Computed values

Ir3Ge7-type Mo3Sb7 | r²SCAN | unscreened plasma energy ħω_pl 2.4 eV | vF,rms 0.24 ×10⁶ m/s | logarithmic moment ωln of the Eliashberg function 10 meV | root-mean-square phonon energy ħω_2 weighted by electron–phonon coupling 14 meV | EPC constant λ × second moment of the phonon energy ⟨ω²⟩ 230 meV² | phonon energy at which the cumulative electron-phonon coupling λ(ω) reaches half its total 11 meV